PET-OMAD-S (machine-learned potential) predicts that TaSiC<sub>2</sub> (P6<sub>3</sub>mc, #186) has a lowest optical phonon at the zone centre (negative if imaginary) of 61.72 cm⁻¹, a mean linear thermal expansion coefficient at 300 K of 1.866 10⁻⁶/K, a mean Grüneisen parameter at 300 K of 0.485, a heat capacity at constant pressure at 300 K of 67.88 J/(mol K) and an entropy at 298.15 K of 65.12 J/(mol K).
r²SCAN predicts that Ni3Pt4Sn (I4/mmm) has an energy above hull of 27 meV/atom, a cohesive energy of 5.22 eV/atom, a states at Fermi level of 0.79 per eV per atom, an unenhanced Sommerfeld coefficient of 14.88 mJ/(mol K²), a density of 15.76 g/cm³ and a formation energy with spin-orbit coupling of -0.204 eV/atom.
r2SCAN+rVV10 gives Al4Sb3As (P-43m) an isochoric heat capacity (50 K) of 55.2 J/(mol K), an isochoric heat capacity (100 K) of 105.6 J/(mol K), an isochoric heat capacity (200 K) of 160.8 J/(mol K), an isochoric heat capacity (298 K) of 180.0 J/(mol K), an isochoric heat capacity (600 K) of 194.4 J/(mol K) and an isochoric heat capacity (1000 K) of 197.6 J/(mol K).
PET-OMAD-S (machine-learned potential) predicts that TaSn (P2<sub>1</sub>3, #198) has a lowest optical phonon at the zone centre (negative if imaginary) of 65.83 cm⁻¹, a mean linear thermal expansion coefficient at 300 K of 9.268 10⁻⁶/K, a mean Grüneisen parameter at 300 K of 2.072, a heat capacity at constant pressure at 300 K of 48.82 J/(mol K) and an entropy at 298.15 K of 77.92 J/(mol K).